[r2SCAN+rVV10] Cl6 Ge1 Mg1 Pb1 (P-31c): lead 6s occupation number per atom = 2.0, occupied Pb 6s band center relative to the valence band maximum = -6.82 eV, lead 6p occupation number per atom = 1.2, germanium 4s occupation number per atom = 2.0, occupied Ge 4s band center relative to the valence band maximum = -5.79 eV, germanium 4p occupation number per atom = 1.5
[r2SCAN+rVV10] C6H7ClINO4 (P-1): carbon 2p occupation number per atom = 2.8, occupied C 2p band center relative to the valence band maximum = -4.75 eV, hydrogen 1s occupation number per atom = 0.6, occupied H 1s band center relative to the valence band maximum = -6.86 eV, oxygen 2p occupation number per atom = 4.7, occupied O 2p band center relative to the valence band maximum = -4.17 eV